formula  space group  lab value  method  remark  result
monoclinic KCuCl4  P2_1/c  -  r2SCAN+rVV10  -  E above hull 28 meV/atom; cohesive energy per atom 2.91 eV per atom; theoretical density 2.72 g/cm3
monoclinic SrAgBiSe3  P2_1/m  -  r2SCAN+rVV10  -  E above hull 31 meV/atom; cohesive energy per atom 3.61 eV per atom; theoretical density 6.58 g/cm3; formation energy per atom including spin-orbit coupling -0.934 eV per atom
monoclinic C11H21NO4  P2_1  -  r2SCAN+rVV10  -  E above hull 119 meV/atom; cohesive energy per atom 4.41 eV per atom; theoretical density 1.35 g/cm3
triclinic Ca2TiWO6  P-1  -  r2SCAN+U  -  E above hull 70 meV/atom; theoretical density 5.79 g/cm3
cubic ZnTa4S8  F-43m  -  r²SCAN  -  E above hull 16 meV/atom; cohesive energy per atom 5.56 eV per atom; theoretical density 6.96 g/cm3; formation energy per atom including spin-orbit coupling -1.175 eV per atom
monoclinic Ba5Nb2O9(O2)  C2/c  -  r²SCAN  -  E above hull 0.0 meV/atom; cohesive energy per atom 5.99 eV per atom; theoretical density 5.97 g/cm3
triclinic Sr5Np5O19  P1  -  r2SCAN+U  -  E above hull 23 meV/atom; theoretical density 7.59 g/cm3
triclinic Sr2Cr3O8  P-1  -  r2SCAN+U  -  E above hull 85 meV/atom; theoretical density 4.62 g/cm3
triclinic Na4Si2Se5  P-1  -  r²SCAN  -  E above hull 0.0 meV/atom; cohesive energy per atom 3.44 eV per atom; theoretical density 3.37 g/cm3
Sr4Zr4O11  Pm  -  r²SCAN  -  E above hull 57 meV/atom; cohesive energy per atom 6.63 eV per atom; theoretical density 5.32 g/cm3
monoclinic KCu3Se2  C2/m  -  r²SCAN  -  E above hull 23 meV/atom; cohesive energy per atom 3.45 eV per atom; theoretical density 5.46 g/cm3
superfluorous phase B (Mg10Si3O14F4)  -  -  r²SCAN  -  E above hull 36 meV/atom; cohesive energy per atom 5.59 eV per atom; theoretical density 3.44 g/cm3
rhombohedral KErIn2I6  R3  -  r2SCAN+rVV10  4f levels left out  E above hull 53 meV/atom; theoretical density 4.52 g/cm3; formation energy per atom including spin-orbit coupling -1.117 eV per atom
tetragonal Cd2PCl  I-42d  -  r2SCAN+rVV10  -  E above hull 61 meV/atom; cohesive energy per atom 2.45 eV per atom; theoretical density 4.43 g/cm3
monoclinic Ba2CaSnSe4  P2/m  -  r2SCAN+rVV10  -  E above hull 75 meV/atom; cohesive energy per atom 4.46 eV per atom; theoretical density 4.99 g/cm3; formation energy per atom including spin-orbit coupling -1.837 eV per atom
monoclinic palladium(II) disulfate  P2_1/c  -  r²SCAN  -  E above hull 0.0 meV/atom; cohesive energy per atom 4.09 eV per atom; theoretical density 3.55 g/cm3
monoclinic In3NpBr7  Cm  -  r2SCAN+U  -  E above hull 134 meV/atom; theoretical density 4.78 g/cm3
triclinic Na2CeCrF8  P-1  -  r2SCAN+U  -  E above hull 110 meV/atom; theoretical density 3.93 g/cm3
trigonal Ba7Nb4MoO20  P3m1  -  r²SCAN  -  E above hull 7 meV/atom; cohesive energy per atom 6.31 eV per atom; theoretical density 5.84 g/cm3
C8H18Cl4N2O4Pt  P21/c  -  r2SCAN+rVV10  -  E above hull 134 meV/atom; cohesive energy per atom 4.21 eV per atom; theoretical density 2.55 g/cm3; formation energy per atom including spin-orbit coupling -0.532 eV per atom
monoclinic CsRbCdI4  P2_1/m  -  r2SCAN+rVV10  -  E above hull 5 meV/atom; cohesive energy per atom 2.57 eV per atom; theoretical density 4.31 g/cm3; formation energy per atom including spin-orbit coupling -1.308 eV per atom
C8H4Br6  C2/c  -  r2SCAN+rVV10  -  E above hull 214 meV/atom; cohesive energy per atom 4.34 eV per atom; theoretical density 3.14 g/cm3
tetragonal Sr3Ge2  P4/mbm  -  r²SCAN  -  E above hull 90 meV/atom; cohesive energy per atom 3.22 eV per atom; theoretical density 4.20 g/cm3
trigonal CaGaNpCl6  P-31c  -  r2SCAN+rVV10  -  E above hull 122 meV/atom; cohesive energy per atom 4.15 eV per atom; theoretical density 3.45 g/cm3; formation energy per atom including spin-orbit coupling -2.122 eV per atom
tetragonal Fr2AsOF5  I4mm  -  r²SCAN  -  E above hull 0.0 meV/atom; theoretical density 5.33 g/cm3; formation energy per atom including spin-orbit coupling -2.519 eV per atom
jamesonite (Pb4FeSb6S14)  -  density = 5.63 g/cm³ (jamesonite, specific gravity)  r²SCAN  -  E above hull 14 meV/atom; cohesive energy per atom 3.34 eV per atom; theoretical density 5.48 g/cm3; formation energy per atom including spin-orbit coupling -0.394 eV per atom
monoclinic Tl3AcBi2Te6  C2/m  -  r2SCAN+rVV10  -  E above hull 24 meV/atom; cohesive energy per atom 3.24 eV per atom; theoretical density 7.69 g/cm3; formation energy per atom including spin-orbit coupling -0.587 eV per atom
monoclinic Tl2GeS3  C2/m  Tl2GeS3 (triclinic, P-1): density = 5.95 g/cm³ (calculated from measured cell, X-ray)  r2SCAN+rVV10  -  E above hull 11 meV/atom; cohesive energy per atom 3.49 eV per atom; theoretical density 6.34 g/cm3; formation energy per atom including spin-orbit coupling -0.437 eV per atom
orthorhombic CsErCdSe3  Cmcm  -  r2SCAN+rVV10  4f levels left out  E above hull 0.0 meV/atom; theoretical density 5.88 g/cm3
trigonal CsTlTeF6  P3  -  r²SCAN  -  E above hull 45 meV/atom; cohesive energy per atom 3.53 eV per atom; theoretical density 5.67 g/cm3; formation energy per atom including spin-orbit coupling -2.355 eV per atom
orthorhombic C22H26O6S  Amm2  -  r2SCAN+rVV10  -  E above hull 238 meV/atom; cohesive energy per atom 4.75 eV per atom; theoretical density 1.31 g/cm3
monoclinic BiCd(BF4)F6  P2_1/c  -  r²SCAN  -  E above hull 0.0 meV/atom; cohesive energy per atom 3.87 eV per atom; theoretical density 4.92 g/cm3; formation energy per atom including spin-orbit coupling -2.418 eV per atom